At the DFT-HSE06 level, CsRbMgBr4 [P2_1/m, #11] shows a theoretical electronic band gap of 5.3 eV. At the WC level, LiHfIrGe [F-43m, #216] (shear strain of +1.5% between the [001] and [110] directions) shows a theoretical Eg (direct) of 1.342 eV. At the DFT-r2SCAN level, SrMg3Zn3 [P6_3/m, #176] shows a main component Vzz of the EFG tensor at Sr of -1.59 ×10²¹ V/m², an EFG asymmetry parameter η at the Sr site of 0.00, a modulus of the strontium nuclear quadrupole coupling e²Qq/h of 11.7 MHz, a highest ν_NQR(Sr) of 1.95 MHz, a main component Vzz of the EFG tensor at Mg of 0.41 ×10²¹ V/m² and an EFG asymmetry parameter η at the Mg site of 0.14. At the DFT-r2SCAN level, Sc4HfIr5 [P4/mmm, #123] shows a L* of 75, a CIELAB a* of 6, a CIELAB b* of 15 and a C*ab of 16. According to r²SCAN+U, MgV2O2F6 [P1, #1] (at a temperature of 300 K) has a cutoff frequency for 50% of the phonon heat transport of 56 cm-1 and a cutoff frequency for 90% of the phonon heat transport of 241 cm-1. According to DFT-HSE06, Ba2ZnAs2 [Ibam, #72] has a theoretical electronic band gap of 1.2 eV. According to r²SCAN with spin–orbit coupling, n-type conduction in LiAlB14 [Imma, #74] has a Seebeck coefficient at 900 K and a carrier concentration of 1e+18 cm⁻³ of -598 uV/K, a Seebeck coefficient at 900 K and a carrier concentration of 1e+19 cm⁻³ of -401 uV/K, a Seebeck coefficient at 900 K and a carrier concentration of 1e+20 cm⁻³ of -211 uV/K and a Seebeck coefficient at 900 K and a carrier concentration of 1e+21 cm⁻³ of -67 uV/K. According to DFT-r2SCAN, Ca2MoN3 [C2/c, #15] has an orbital-resolved DOS at EF for Ca 3d (eV⁻¹ per Ca atom) of 0.12, an orbital-resolved DOS at EF for Mo 4d (eV⁻¹ per Mo atom) of 0.58 and an orbital-resolved DOS at EF for N 2p (eV⁻¹ per N atom) of 0.15. At the DFT (LDA) level, a neutral As vacancy in Na3AlAs2 [Ibam] (48-atom cell) shows a net spin magnetisation per cell of 0.997 μB and a largest atomic spin magnetic moment of 0.023 μB. According to r²SCAN+rVV10 and r²SCAN, AgPSe3 [C2/m] has an electron Fröhlich parameter αe of 0.523, an electron polaron binding energy of 9.6 meV, an electron polaron effective mass of 0.63 m₀, a Frohlich coupling strength for holes of 0.559, an Eb (hole polaron) of 10 meV and a hole-polaron mass m_pol of 0.74 m₀. At the DFT-HSE06 level, a (110)-oriented Sb6S2Te7 surface [C2/m, #12] (slab thickness = 8.2 Å) shows a γ_surf of 0.1 J m⁻². According to r²SCAN with spin–orbit coupling, Al10Si2O19 [Cmc2_1, #36] has a magnitude of the valence-band spin splitting of 2 meV and an energy separation of the spin-split conduction bands of 0.00 meV. At the r²SCAN+rVV10 level, a random alloy of Cd0.875Fe0.125Se [P63mc] shows a mean absolute spin magnetic moment within Fe atomic spheres of 3.37 μB. According to r²SCAN shifted to the HSE06 gap, Zr2FePdBi2 [I-42d, #122] has a theoretical E_onset − Eg of 0.61 eV, a direct absorption onset at α = 10 μm⁻¹ of 1.77 eV, a direct absorption coefficient at 589 nm of 62 per μm and an ideal solar cell efficiency for a 0.5 μm thick absorber with direct absorption only of 16.8 %. At the DFT-r2SCAN level, Sc2Mo2C3 [C2/m] shows an elastic constant C44 of 128 GPa, an elastic constant C55 of 110 GPa, an elastic constant C66 of 130 GPa, an elastic constant C15 of 66.3 GPa, an elastic constant C25 of 20.6 GPa and an elastic constant C35 of 58.7 GPa. According to r²SCAN+rVV10, amorphous Ge46S40Te14 (remark: a learned potential made the glass; this method failed its lab check; its conductivities tend to be low) has an Allen-Feldman thermal conductivity at 100 K of 0.181 W/mK, an Allen-Feldman thermal conductivity at 150 K of 0.197 W/mK, an Allen-Feldman thermal conductivity at 200 K of 0.204 W/mK, an Allen-Feldman thermal conductivity at 250 K of 0.208 W/mK, an Allen-Feldman thermal conductivity at 400 K of 0.213 W/mK and an Allen-Feldman thermal conductivity at 500 K of 0.214 W/mK. According to DFT-r2SCAN, BiAlTaO6 [P312] has a theoretical band-gap energy (incl. SOC) of 0.00 eV. At the DFT-r2SCAN level, tetragonal NaGdW2O8 [I-4, #82] shows a main component Vzz of the EFG tensor at Na of -0.33 ×10²¹ V/m², an EFG asymmetry parameter η at the Na site of 0.00, a modulus of the sodium nuclear quadrupole coupling e²Qq/h of 0.825 MHz, a highest ν_NQR(Na) of 0.413 MHz, a main component Vzz of the EFG tensor at Gd of -7.84 ×10²¹ V/m² and an EFG asymmetry parameter η at the Gd site of 0.00. According to DFT-r2SCAN, ordered In0.5Ga1.5O3 [P-1, #2] (at a temperature of 600 K) has a median free path ℓ of the phonons that carry heat of 36 nm, a median group velocity of heat-carrying phonons of 3.2 km/s and a median τph (heat carriers) of 9.1 ps. At the DFT-r2SCAN level, In4GaAs5 [I-4] shows a mean atomic volume of 27 Å^3/atom. According to r²SCAN+rVV10, Zr2GeTe [P6_3/mmc, #194] has a weighted surface energy γ̄ (Wulff shape) of 1.43 J m⁻², a percentage area of the main crystallographic form in the equilibrium habit of 35 %, a flatness of the minimum-surface-energy crystal shape of 1, an elongation of the Wulff shape of 1.05, a sphericity of the equilibrium crystal shape of 0.95 and a formation energy of a 5-nanometer particle of -0.782 eV/atom. At the DFT-r2SCAN level, cristobalite-type BPO4 [I-4] shows a first-neighbor distance r(B–O) of 1.46 Å and a first-neighbor distance r(P–O) of 1.53 Å. At the r²SCAN+rVV10 level, In6IrSe2S [P1, #1] shows an In 5s orbital occupancy per atom of 1.3, a centroid of the occupied In 5s PDOS (EF = 0) of -5.18 eV, an In 5p orbital occupancy per atom of 1.6, an Ir 5d orbital occupancy per atom of 8.2, a centroid of the occupied Ir 5d PDOS (EF = 0) of -2.52 eV and a Se 4p orbital occupancy per atom of 4.5. According to DFT-HSE06, LiCeBrCl4 [C2/m] has a theoretical electronic band gap of 1.6 eV.